Simulation summary

Compound & Space group & Method & Result \\
\hline
Ti6ZnSb & P-6m2 & r2SCAN & energy above the convex hull 29 meV/atom; E_coh 4.28 eV atom⁻¹; total DOS at the Fermi energy 0.74 per eV per atom; unrenormalised electronic heat capacity coefficient 14.00 mJ/(mol K²); theoretical density 5.82 g/cm^3; SOC-corrected formation energy -0.259 eV atom⁻¹ \\
TiCo3Al5 & Imm2 & PBEsol+DMFT & electronic specific-heat coefficient γ 13.437 mJ/(mol K²) \\
HoCdMnScO6 & P21 & PET-OMat, harmonic, on a structure that the potential relaxed and DFT didn't & first phononic band gap edge ratio from a machine-learned interatomic potential (upper/lower, 1 when there is no gap) 1.06; MLIP zero-point energy E_ZPE 60.9 meV/atom; vibrational entropy at 298 K by a learned potential 206 J/(mol K) \\
La4IrSeS2 & P2/m & r2SCAN+rVV10 & energy above the convex hull 39 meV/atom; E_coh 6.13 eV atom⁻¹; total DOS at the Fermi energy 0.62 per eV per atom; unrenormalised electronic heat capacity coefficient 11.76 mJ/(mol K²); theoretical density 6.93 g/cm^3; SOC-corrected formation energy -1.946 eV atom⁻¹ \\